Q: What does PET-OMat-S (machine-learned potential) give for Fe2Pd2NiPt5 [P1, No. 1]?
A: The polycrystalline shear modulus in the Voigt-Reuss-Hill approximation is 70.93 GPa, the isotropic Young's modulus in the Voigt–Reuss–Hill (VRH) scheme is 169.0 GPa, the frequency of the highest optical mode at Γ in the computed cell is 212.9 cm^-1, the enthalpy of mixing ΔH_mix from the P-1 end members FePdNi3 and FePdPt3 is -13.59 meV atom⁻¹, the Hill-averaged Poisson ratio is 0.191 and the longitudinal acoustic velocity (polycrystalline average) is 3.456 km/s.

Task: estimate the r2SCAN result for Tl2CuSbS4 [I-4, No. 82].
Answer: r2SCAN band gap without spin-orbit coupling 0.91 eV

Task: estimate the r2SCAN+rVV10 result for Cs2Ni3Te4 [Fmmm, No. 69].
Answer: average volume per atom 30.6 Å³/atom

Task: estimate the HSE06 result for Ca2MnTaO6 [P21/c, No. 14].
Answer: maximum magnitude of the atomic-sphere moment μ(Mn) 3.30 μB

Task: estimate the PBEsol result for WTeO6 [P3, No. 143].
Answer: average volume per atom 12.3 Å³/atom

Task: estimate the r2SCAN with HSE06 band edges result for F vacancy in Pb2(SO4)F2 [C2/c] (remark: further charges may be stable).
Answer: zero-phonon line energy E_ZPL for capture of a hole by the defect with charge -1 3.23 eV, reorganisation energy λ for hole capture by a centre of charge -1 1.00 eV, mean phonon energy ħω for hole capture at q = -1 29 meV, lower limit on the Huang–Rhys factor for hole capture by a center of charge -1 34.5, classical nonradiative hole-trapping barrier (defect charge -1 before capture) 1.23 eV and emission peak energy for radiative hole capture in charge state -1 2.22 eV

Task: estimate the r2SCAN result for CrFe8 [I4/mmm, No. 139].
Answer: spectral extent of optical hyperbolicity 0.00 eV and avg. Im ε_inter for λ from 800 to 2500 nm 40

Task: estimate the r2SCAN result for Na5Sn2 [R-3m, No. 166].
Answer: bulk modulus B0 21 GPa

Task: estimate the r2SCAN result for Na5Ho4Si4O16F [I-4].
Answer: bulk modulus B0 121 GPa

Q: What does HSE06 give for Cs2LiEuI6 [Fm-3m, No. 225]?
A: The computed minimum direct energy gap is 0.46 eV.

Task: estimate the r2SCAN+rVV10 result for Fm-3m HfN(100) on top of P63/mmc Nb2GaC(0001).
Answer: separation work 2.92 J/m², shortest film–substrate distance 2.70 angstrom and ΔΦ (film relative to the substrate) -2.57 eV

Q: What does r2SCAN give for Co2CuSi2 [P4/mbm, No. 127]?
A: The electric field gradient Vzz at Co is -1.57 ×10²¹ V/m², the asymmetry parameter η of the Co EFG tensor is 0.54, the unsigned quadrupole coupling constant (QCC) of Co is 16.0 MHz, the highest Co NQR frequency is 3.32 MHz, the electric field gradient Vzz at Cu is -2.72 ×10²¹ V/m² and the asymmetry parameter η of the Cu EFG tensor is 0.00.

Task: estimate the r2SCAN+rVV10 result for the 155Gd Mössbauer spectrum of Cs2LiGdAt6 [Fm-3m].
Answer: Gd IS (vs. SmPd3 source) 0.54 mm/s and e²qQ for Gd 0.00 mm/s

Q: What does PBEsol give for Ta3Cr2 [I4/mmm, No. 139] (remark: without LO-TO splitting)?
A: The highest phonon wavenumber at q = 0 (without LO–TO splitting) is 276 cm^-1.

Q: What does r2SCAN+U give for MnP2O7 [P21, No. 4]?
A: The distance to the convex hull is 10 meV atom⁻¹ and the D_calc is 3.19 g/cm3.

Q: What does r2SCAN give for SrPd2Si2 [I4/mmm, No. 139]?
A: The high-frequency edge of the phonon DOS is 298 cm^-1, the phonon band center is 172 cm^-1, the Debye temperature θD from the average phonon frequency is 331 K, the widest gap in the phonon density of states is 72 cm^-1, the zero-point vibrational energy is 32.1 meV atom⁻¹ and the cV(298 K) is 0.327 J g⁻¹ K⁻¹.

Task: estimate the r2SCAN+rVV10 result for C22H22N4NiO4 [P-1, No. 2].
Answer: effective density of states at the valence band edge at 300 K 6.9e+20 cm^-3, VB1–VB2 splitting in the spin channel of the VBM 0.37 eV and E_VBM − E_VBM(opposite spin) 0.34 eV

As measured, RbMnF3 (Pm-3m) has a density of 4.32 g/cm³ (perovskite).
Q: What does r2SCAN+U give for cubic perovskite RbMnF3?
A: The distance to the convex hull is 0.0 meV atom⁻¹ and the D_calc is 4.29 g/cm3.

Task: estimate the r2SCAN+rVV10 shifted to the HSE06 gap result for Eu4OI6 [P63mc, No. 186].
Answer: photon energy at which the direct absorption coefficient reaches 1 μm⁻¹ 3.24 eV, computed onset–gap separation (E_onset − E_gap) 0.04 eV, photon energy at which the direct absorption coefficient reaches 10 μm⁻¹ 3.44 eV, absorption coefficient at 589 nm from direct transitions 0.00 per μm and ideal solar cell efficiency for a 0.5 μm thick absorber with direct absorption only 2.6 %

Q: What does PBEsol give for Ba3ZrTi2O9 [P-3m1]?
A: The average volume per atom is 13.2 Å³/atom.

Q: What does r2SCAN give for MgAg2Al [P4/mmm, No. 123]?
A: The asymmetry parameter η of the Al EFG tensor is 0.00, the unsigned quadrupole coupling constant (QCC) of Al is 1.52 MHz and the highest Al NQR frequency is 0.455 MHz.

Q: What does r2SCAN+D3(BJ) give for GaBNAs [P-6m2, No. 187] (1 GPa)?
A: The computed E_gap is 0.17 eV.

Task: estimate the r2SCAN+rVV10 result for HfTeSe4 [C2/m, No. 12].
Answer: shear modulus G 21.5 GPa, modulus of elasticity in tension 52.6 GPa, Poisson ratio 0.23, D_calc 6.44 g/cm3, B 25.8 GPa and universal elastic anisotropy index 3.4

Task: estimate the r2SCAN with HSE06 band edges result for a substitutional lithium impurity at the zinc site in ZnAl2O4 spinel [Fd-3m, No. 227] (remark: further charges may be stable).
Answer: luminescence band width at 300 K for capture of an electron by the defect with charge 0 0.80 eV